Simulation summary

HSE06+D3 gives TiBr2Cl in Amm2 (+1% biaxial strain in the (100) plane, other dimensions held) a mean nearest-neighbour (NN) spacing of 2.466 angstrom, a shortest Br nearest-neighbour distance of 2.505 angstrom and a maximum first-shell bond length around bromine of 2.597 angstrom.

r2SCAN meta-GGA gives ordered Sr0.5Ca0.5HfN2 in #99 (under biaxial strain of +1.6% in the (001) plane, other dimensions fixed) a mean nearest-neighbour (NN) spacing of 2.144 angstrom, a shortest Hf nearest-neighbour distance of 1.992 angstrom and a maximum first-shell bond length around hafnium of 2.171 angstrom.

r2SCAN meta-GGA predicts that the (101) NbTiGe surface in #129 (9.7 Å thick layer) has a mean nearest-neighbour (NN) spacing of 2.607 angstrom, a vertical distance between the film's topmost and bottommost nuclei of 8.485 angstrom and a minimum nearest-neighbour distance of 2.541 angstrom.

r2SCAN meta-GGA predicts that the (101) surface of Ca2Rh in I4/mcm (4.6 Å film) has a mean nearest-neighbour (NN) spacing of 2.706 angstrom, a vertical distance between the film's topmost and bottommost nuclei of 3.148 angstrom and a minimum nearest-neighbour distance of 2.634 angstrom.

GGA-PBEsol predicts that Au2MoMg in #123 (fixed MgMoIr2 cell) has a mean nearest-neighbour (NN) spacing of 2.699 angstrom and an avg. NN distance at the Au site (12 neighbors) of 2.757 angstrom.

r2SCAN meta-GGA gives the (101) surface of Zr4GeSi in P4/mcc (8.3 Å film) a mean nearest-neighbour (NN) spacing of 2.771 angstrom, a vertical distance between the film's topmost and bottommost nuclei of 6.752 angstrom and a minimum nearest-neighbour distance of 2.664 angstrom.

r2SCAN meta-GGA predicts that the (100) Cu2GeSeTe2 surface in #44 (4.2 Å thick layer) has a mean nearest-neighbour (NN) spacing of 2.397 angstrom, a vertical distance between the film's topmost and bottommost nuclei of 2.909 angstrom and a minimum nearest-neighbour distance of 2.300 angstrom.

r²SCAN+D3(BJ) gives a sheet of In3GaSe4 in Pm (1 layer) a mean nearest-neighbour (NN) spacing of 2.571 angstrom, a height difference Δz between the highest and lowest atoms of 5.322 angstrom, a unit-cell parameter a of 3.944 angstrom and a unit-cell parameter b of 6.846 angstrom.

GGA-PBEsol gives a (010)-oriented film of ordered CaGa1.5Al0.5 (ca. 9 Å thick, in the ordered crystal's own setting, outermost Al sites occupied by Ge) a mean nearest-neighbour (NN) spacing of 2.765 angstrom, a height difference Δz between the highest and lowest atoms of 6.978 angstrom and a distance from a substituted site to the nearest host atom in the film of 2.603 angstrom.

GGA-PBEsol gives SnMn3 in #194 (applied [0001]–[1-100] shear of +2.4%) a mean nearest-neighbour (NN) spacing of 2.492 angstrom, a shortest Mn nearest-neighbour distance of 2.427 angstrom and a maximum first-shell bond length around manganese of 2.940 angstrom.

r2SCAN meta-GGA gives ScAgCd2 in Fm-3m (+1.6% biaxial strain in the (111) plane, other dimensions held) a mean nearest-neighbour (NN) spacing of 2.939 angstrom, a shortest Cd nearest-neighbour distance of 2.934 angstrom and a maximum first-shell bond length around cadmium of 2.990 angstrom.

r2SCAN meta-GGA gives the (10-10) ZrHf2C2N surface in #164 (8.4 Å thick layer) a mean nearest-neighbour (NN) spacing of 2.149 angstrom, a vertical distance between the film's topmost and bottommost nuclei of 7.152 angstrom and a minimum nearest-neighbour distance of 2.058 angstrom.

r2SCAN meta-GGA gives the (110) AuMg2Sr surface in #63 (4.1 Å thick layer) a mean nearest-neighbour (NN) spacing of 2.751 angstrom, a vertical distance between the film's topmost and bottommost nuclei of 2.793 angstrom and a minimum nearest-neighbour distance of 2.651 angstrom.

r2SCAN meta-GGA predicts that WC-type niobium mononitride (applied [11-20]–[0001] shear of +2.4%) has a mean nearest-neighbour (NN) spacing of 2.208 angstrom, a shortest N nearest-neighbour distance of 2.208 angstrom and a maximum first-shell bond length around nitrogen of 2.254 angstrom.

r2SCAN meta-GGA gives the (110) surface of FeCo2Pt3Ni2 in P4mm (3.8 Å film) a mean nearest-neighbour (NN) spacing of 2.463 angstrom, a vertical distance between the film's topmost and bottommost nuclei of 2.405 angstrom and a minimum nearest-neighbour distance of 2.369 angstrom.

r2SCAN meta-GGA gives Ti2CSi MAX phase (under biaxial strain of +1.5% in the (0001) plane, other dimensions fixed) a mean nearest-neighbour (NN) spacing of 2.276 angstrom, a shortest Si nearest-neighbour distance of 2.703 angstrom and a maximum first-shell bond length around silicon of 2.703 angstrom.